compound & symmetry & functional & remark & result \\
\hline
Ti$_2$SrBaO$_6$ & I4mm & PW91 & - & cell volume 256.3 Å³; number of atoms in the cell 20 \\
Ba2TlO3F & P4/nmm & DFT-HSE06 & - & conventional cell volume 256.7 Å³; number of atoms in the cell 14; volume per atom 18.34 Å³ \\
Mg3As2P4 & P-43m & PET-MAD-S 1.6 (machine-learned potential) & - & volume of the unit cell (9 atoms) 198.1 Å³; volume per atom 22.01 Å³ \\
AlGaInAs$_3$ & P3m1 & DFT-PBEsol & - & unit cell volume 147.0 Å³; number of atoms in the cell 6 \\
InO & I4/mmm & DFT-r2SCAN & - & unit cell volume (Z = 4) 145.7 Å³ \\
Sn$_3$GeO$_8$ & P2/m & DFT-r2SCAN & - & cell volume 136.4 Å³; number of formula units Z 1 \\
BiCu$_2$AgSe$_4$ & Fmm2 & DFT-PBEsol & - & unit cell volume (Z = 4) 777.0 Å³; volume per atom 24.28 Å³ \\
Sc$_6$O & P$\bar{3}$1m & DFT-HSE06 & - & unit cell volume (7 atoms) 147.9 Å³ \\
Ru$_4$MnNd$_2$C$_4$ & Pbam & DFT-PBE & - & volume of the unit cell (Z = 2) 278.1 Å³; volume per atom 12.64 Å³ \\
In$_2$Ge$_3$N$_4$ & R$\bar{3}$m & DFT-r2SCAN & - & volume of the unit cell (hexagonal axes, Z = 3) 396.9 Å³; volume per atom 14.70 Å³ \\
SrC2O2N2 & R3c & DFT-r2SCAN & - & volume of the conventional unit cell (hexagonal axes) 1544 Å³; number of formula units Z 18 \\
ScSrGeH & P$\bar{6}$m2 & DFT (LDA) & - & unit-cell volume 78.08 Å³; number of formula units Z 1 \\
CoFe & R-3m & DFT-PBEsol & - & volume of the unit cell (hexagonal axes, Z = 3) 64.36 Å³ \\
Fe$_5$Mn$_3$ & R32 & DFT-PBEsol & doubtful: the cell isn't fully relaxed & volume of the conventional unit cell (hexagonal axes) 249.9 Å³; number of atoms in the cell 24; volume per atom 10.41 Å³ \\
RbInBiH & P3m1 & optB88-vdW & - & unit cell volume 125.8 Å³; number of formula units Z 1; volume per atom 31.45 Å³ \\
HfLiI$_4$ & P$\bar{1}$ & r2SCAN+rVV10 & - & conventional cell volume 396.7 Å³; number of formula units Z 2; volume per atom 33.06 Å³ \\
Mn4VO5 & C2/m & r2SCAN+U & - & volume of the unit cell (Z = 2) 215.2 Å³; volume per atom 10.76 Å³ \\
La2Ni7 & P63/mmc & DFT-r2SCAN & - & unit-cell volume 527.8 Å³; number of formula units Z 4 \\
NbZrSi$_2$ & Pmmm & DFT (LDA) & - & unit-cell volume 64.83 Å³; number of formula units Z 1; volume per atom 16.21 Å³ \\
Ni$_3$Co$_3$FeMn & P$\bar{4}$m2 & DFT-PBEsol & - & conventional cell volume (Z = 1) 84.72 Å³ \\
TiGeO$_4$ & I$\bar{4}$m2 & SevenNet-l3i5 (machine-learned potential) & - & unit cell volume 136.9 Å³; number of atoms in the cell 12; volume per atom 11.40 Å³ \\
LuBiO4 & P2/c & AM05 & - & volume of the conventional unit cell (Z = 2) 152.7 Å³ \\
PtMn$_4$Ta & F$\bar{4}$3m & WC & - & volume of the conventional unit cell (Z = 4) 296.6 Å³ \\
RbBBr$_3$ & Pnnm & r2SCAN+rVV10 & - & unit cell volume 565.6 Å³; number of formula units Z 4 \\